First-principles data

ilmenite BiNaO₃ [No. 148] (temperature: 600, carriers: holes, doping: 19) was studied in AMSET, without screening, in r2SCAN with spin-orbit coupling, where its mobility of holes at 600 K by AMSET equals 0.0 cm²/(V s), its Seebeck coefficient with 10¹⁹ holes per cm³ at 600 K by AMSET equals 688 μV/K and its peak power factor with holes at 600 K by AMSET equals 1.2 μW/(cm K²).
tetragonal CuGaSe₄Sn [No. 82] was studied in AMSET without the carriers' screening of phonons (r2SCAN's bands fitted to HSE06's, with spin-orbit coupling), where its mobility of holes at 600 K by AMSET equals 20 cm²/(V s), its peak power factor with holes at 600 K by AMSET equals 19.8 μW/(cm K²), its Seebeck coefficient with 10¹⁹ holes per cm³ at 600 K by AMSET equals 442 μV/K, its peak figure of merit with holes at 600 K for an assumed lattice equals 0.72, its mobility of holes at 600 K by AMSET along the second-best axis equals 20 cm²/(V s) and its rate at which polar phonons scatter holes in the pure crystal at 600 K equals 90.6 per ps.